Al2 Li1 Pt1 (#225)
functional: PBEsol
softest optical mode frequency at q = 0 (negative if unstable): 196.5 cm-1
isotropically averaged linear thermal expansion coefficient (TEC) at 300 K: 11.56 ppm/°C
mean Gruneisen parameter ⟨γ⟩ (300 K): 1.781
Cp at 300 K: 88.28 J/(mol K)
entropy at 298.15 K: 100.28 J/(mol K)

Ca1 Tl3 (#221)
functional: PET-OMAD-S (machine-learned potential)
softest optical mode frequency at q = 0 (negative if unstable): 51.98 cm-1
isotropically averaged linear thermal expansion coefficient (TEC) at 300 K: 30.27 ppm/°C
mean Gruneisen parameter ⟨γ⟩ (300 K): 2.226
Cp at 300 K: 104.40 J/(mol K)
entropy at 298.15 K: 218.36 J/(mol K)